Calculated properties

Within LDA, MnSe (space group P6_3/mmc) is found to have a unit cell volume of 69.13 Å³ and a number of formula units Z of 2. Within r²SCAN+rVV10, MgTiNi2Sb2 (space group I-42d) is found to have a unit-cell volume (Z = 4) of 418.6 Å³ and a volume per atom of 17.44 Å³. TaNb3C4 (space group C2/m) was studied in PBE, where its unit cell volume equals 179.1 Å³ and its number of formula units Z equals 2. IrCuAl2 (space group Cmme) was studied in PET-OMat-S (machine-learned potential), where its conventional cell volume (Z = 4) equals 218.0 Å³. OsC2 (space group Pmmn) was studied in r2SCAN, where its unit cell volume (6 atoms) equals 67.11 Å³. Within r²SCAN+U, MgTiMo(PO4)3 (space group R3c) is found to have a volume of the conventional unit cell (hexagonal axes, Z = 6) of 1349 Å³ and a volume per atom of 12.49 Å³. SrGaSb (space group Pnma) was studied in r²SCAN+rVV10, where its unit cell volume equals 361.9 Å³ and its number of formula units Z equals 4. Li2TiGeO5 (space group P4/nmm) was studied in PBEsol, where its cell volume (Z = 2) equals 193.1 Å³. Within r²SCAN+rVV10, Sn2Se3 (space group R-3m) is found to have a unit cell volume (hexagonal axes) of 390.0 Å³ and a number of atoms in the cell of 15. Within r2SCAN, NaScBi2O6 (space group R3) is found to have a unit cell volume (hexagonal axes, 30 atoms) of 422.7 Å³. RbTbSnBr6 (space group P312) was studied in r²SCAN+rVV10, where its unit cell volume (9 atoms) equals 343.3 Å³. NiAu2Zn3 (space group P4/mmm) was studied in r2SCAN, where its unit cell volume equals 85.58 Å³ and its number of formula units Z equals 1.